{"compound": "francium cesium manganese bromide (FrCsMn2Br6)", "space_group": "P-6m2", "method": "r2SCAN", "remark": "not the ground state", "unit cell volume (10 atoms) [Å³]": 338.4}
{"compound": "scheelite-type CaMoO4", "method": "r2SCAN", "unit cell volume (24 atoms) [Å³]": 310.8, "volume per atom [Å³]": 12.95}
{"compound": "titanium niobium tungsten nitride (TiNbWN3)", "space_group": "P-6", "method": "MS-B86bl", "unit cell volume (Z = 1) [Å³]": 61.23}
{"compound": "rubidium lanthanum yttrium telluride (Rb3La2YTe6)", "space_group": "C2/m", "method": "r2SCAN+rVV10", "unit cell volume (Z = 2) [Å³]": 941.8}
{"compound": "cadmium zinc tin antimonide (CdZnSn2Sb4)", "space_group": "I-4", "method": "PBE", "unit cell volume (16 atoms) [Å³]": 550.5}
{"compound": "Hf2ZrRh intermetallic", "space_group": "P4/mmm", "method": "rVV10", "unit cell volume [Å³]": 81.14, "number of formula units Z": 1}
{"compound": "zinc manganese iodide (ZnMnI4)", "space_group": "P-42c", "method": "r2SCAN+U+rVV10", "unit cell volume [Å³]": 448.2, "number of atoms in the cell": 12, "volume per atom [Å³]": 37.35}
{"compound": "gallium sulfide (Ga2S3)", "space_group": "P-3m1", "method": "HSE06+D3", "unit cell volume (5 atoms) [Å³]": 92.00}
{"compound": "LaIr2SnSi", "space_group": "I4mm", "method": "r2SCAN", "unit cell volume [Å³]": 198.0, "number of atoms in the cell": 10}
{"compound": "B2O6RbSb", "space_group": "Pmn21", "method": "r2SCAN", "unit cell volume (Z = 2) [Å³]": 267.0}
{"compound": "hexagonal MoP", "method": "vdW-DF", "unit cell volume [Å³]": 30.42, "number of formula units Z": 1}
{"compound": "Nb4Pd3 intermetallic", "space_group": "P6/mmm", "method": "PET-MAD-S 1.6 (machine-learned potential)", "unit cell volume [Å³]": 116.7, "number of atoms in the cell": 7}